Computed values

| Crystal | Symmetry | System | Method | Remark | Result |
|---|---|---|---|---|---|
| orthorhombic V-Mo-Cr compound V₂Mo₃Cr | Cmmm | - | r²SCAN | - | mean Bader charge (V) 0.66 e; mean Bader charge (Mo) -0.49 e; mean Bader charge (Cr) 0.14 e |
| tetragonal La-Ni-Pd-Al compound La₂NiPd₃Al₄ | P4̄m2 | - | r²SCAN | - | elastic constant (C11) 149 GPa; elastic constant (C12) 73.6 GPa; elastic constant (C13) 87.6 GPa; elastic constant (C33) 134 GPa; elastic constant (C44) -0.1 GPa; elastic constant (C66) 0.0 GPa |
| tetragonal barium iron selenide BaFe₂Se₄ | I4/m | - | r²SCAN | - | mean Bader charge (Ba) 1.56 e; mean Bader charge (Fe) 0.93 e; mean Bader charge (Se) -0.85 e |
| orthorhombic ordered ZrGa₀.₇₅Al₀.₂₅ | Pmm2 | - | r²SCAN | - | mean interband ε2 from 800 to 2500 nm 24 |
| tetragonal Rh-Ir-Cu compound Rh₂IrCu | P4/mmm | - | r²SCAN | - | unscreened plasma energy of free electrons 6.43 eV; least unscreened plasma energy over polarisations 5.64 eV; lowest plasmon 21.81 eV; plasmonic quality −ε1/ε2 at 633 nm 0.87; sunlight absorbed by an opaque piece 21 %; daylight through a 10 nm film 12 % |
| monoclinic terbium iron boride Tb₄Fe₃B₆ | C2/m | (110) surface plane, top layer a half layer of B, then Tb, Tb, 2 B and Fe | r²SCAN | - | outer atoms move out from slab middle (B) -0.14 Å |
| orthorhombic ordered PbGe₀.₂₅Sn₀.₇₅ | Amm2 | - | PET-MAD-S 1.6 (machine-learned potential) | - | volume 36.7 Å³ per atom |
| rhombohedral sodium lithium strontium phosphide Na₂Li₂SrP₂ | R3̄m | - | GGA-PBEsol | without LO-TO splitting | highest zone-center phonon frequency 384 cm⁻¹ |
| BaSn(PO4)2 | C2/m | (11-2) surface, ending in O over O and 2 O, from the bulk band edges | r²SCAN | - | surface ionization energy 7.97 eV |
| orthorhombic ordered Na₀.₇₅Li₀.₂₅H | Cmmm | - | r2SCAN shifted to the HSE06 gap | - | refractive index at 589 nm (along a) 1.74; refractive index at 589 nm (along b) 1.74; refractive index at 589 nm (along c) 1.75 |
| Rb2NaSbO4 | I-4 | - | HSE | - | calculated smallest direct gap 4.439 eV |
| monoclinic SiBCNH₃Cl₅ | P2₁/m | - | r2SCAN+rVV10 | - | electrons per atom (filled shells, N 2p) 4.2; band centre from the valence band top (filled shells, N 2p) -4.05 eV; electrons per atom (filled shells, H 1s) 0.8; band centre from the valence band top (filled shells, H 1s) -5.03 eV; electrons per atom (filled shells, Cl 3p) 5.3; band centre from the valence band top (filled shells, Cl 3p) -2.27 eV |
| rhombohedral Ag₆SbAsS₆ | R3 | - | r2SCAN with spin–orbit coupling | - | undoped Seebeck coefficient (a, 600 K) 53 μV/K; undoped Seebeck coefficient (a, 900 K) 112 μV/K; undoped Seebeck coefficient (c, 600 K) -525 μV/K; undoped Seebeck coefficient (c, 900 K) -396 μV/K |
| Ca4SiN4 | P21/c | Si on N's site, site 4e at 0.4 0.53 0.6 | r2SCAN with HSE06 band edges | further charges may be stable | zero phonon line (hole capture at charge -1) 1.82 eV; relaxation energy (hole capture at charge -1) 0.56 eV; mean phonon energy (hole capture at charge -1) 52 meV; lower bound on the Huang Rhys factor (hole capture at charge -1) 10.7; classical barrier to nonradiative capture (hole capture at charge -1) 0.72 eV; emission peak if radiative (hole capture at charge -1) 1.26 eV |
| CsIn3Cl8 | P-3m1 | - | r2SCAN+rVV10 | - | mean electron effective mass 0.53 electron masses |
| orthorhombic Ag₂SiS₃ | Cmc2₁ | - | DD-r2SCANH | - | onset of strong absorption (10 per μm) 3.673 eV; reflectance at 589 nm 18.27 %; refractive index at 589 nm 2.493; extinction coefficient at 589 nm 0.000; refractive index at 193 nm 2.581; extinction coefficient at 193 nm 1.345 |
| tetragonal ordered Sc₀.₅Al₀.₅N | P4/mmm | (001) plane strained biaxially by +3.6% | HSE | - | calculated band gap 1.89 eV |
| triclinic sodium lithium tungsten oxide Na₃LiWO₅ | P1̄ | T = 300 K | r²SCAN | - | lattice thermal conductivity within one 100 nm grain (a) 2.2 W/(m K); lattice thermal conductivity within one 100 nm grain (b) 2.2 W/(m K); lattice thermal conductivity within one 100 nm grain (c) 1.6 W/(m K) |
| tetragonal Pd-Ga compound Pd₈Ga | I4/mmm | - | r²SCAN | - | reflectance (450 nm) 61 %; reflectance (550 nm) 65 %; reflectance (633 nm) 67 %; reflectance (650 nm) 67 % |
| monoclinic CuAlTeS | Cc | H interstitial defect (Hᵢ) | HSE | - | transition level above valence band (+1/-1) 0.86 eV; transition level below conduction band (+1/-1) 1.62 eV |
| trigonal rubidium strontium lead fluoride Rb₃SrPb₂F₉ | P3̄m1 | - | r²SCAN | - | formation energy -2.96 eV per atom |
| Ti2AuN | R-3m | - | r²SCAN | - | bulk modulus 189 GPa |
| monoclinic Rh-Pd-Pt compound Rh₃Pd₂Pt₄ | C2/m | - | r²SCAN | - | mean Bader charge (Rh) 0.21 e; mean Bader charge (Pd) 0.04 e; mean Bader charge (Pt) -0.18 e |
| cubic Ba-Pt-Sn compound BaPt₄Sn₁₂ | Im3̄ | - | r²SCAN | - | interband ε2 (3 eV) 16; interband ε2 (5 eV) 6.3 |
| C14H15FN4O4 | P-1 | - | r2SCAN+rVV10 | - | mean electron effective mass 10.00 electron masses |
| orthorhombic francium rubidium fluoride Fr₂RbF₃ | Immm | - | r²SCAN | - | nearest neighbours (Rb–F) 2.85 Å; nearest neighbours (Fr–F) 3.01 Å |
| tetragonal calcium ruthenium silicide CaRuSi | P4/nmm | - | r²SCAN | - | absorption of a small sphere in water (400 to 700 nm) 19 μm²/μm³; absorption of a small sphere in water (700 to 1350 nm) 6.6 μm²/μm³ |
| hexagonal barium cadmium germanide BaCdGe | P6₃/mmc | electron carriers | r2SCAN with spin–orbit coupling | The undoped crystal's own electrons and holes change the coefficient by 10 μV/K or more up to 10²⁰ per cm³ at 300 K, up to 10²¹ at 600 K and up to 10²¹ at 900 K, and the second set's often at heavier doping and lower temperature too. Those values hang on the overlap, and on giving electrons and holes the same relaxation time. r2SCAN can close a real gap. HSE06 gives these bands no gap | Seebeck coefficient at 900 K (doping 1e+20 per cm³) -19 μV/K; Seebeck coefficient at 900 K (doping 1e+21 per cm³) -88 μV/K |
| CdNiO3 | R-3 | - | r2SCAN+U+rVV10 | - | calculated least direct gap 1.48 eV |
| La₂Zr₂O₇(110)/Sb₂S₃(100) | - | - | r2SCAN+rVV10 with HSE06 band edges | - | valence offset (film less substrate) -1.83 eV; conduction offset (film less substrate) 1.93 eV |
| Bi2WO6 | C2/m | -1.5% uniaxial strain along [010] | PET-OMat-S+D3(BJ) (machine-learned potential) | - | energy relative to the unstrained cell 3.180 meV/atom; uniaxial stress, positive in tension -4.823 GPa |
| MnNiTe4 | P2/m | - | rVV10 | - | density of states within about 0.4 eV of the Fermi level 0.647 states/eV per atom; spin polarisation near the Fermi level -14.38 %; highest zone-centre vibration of the computed cell 221.2 cm⁻¹; largest spin moment on one atom 2.875 μB |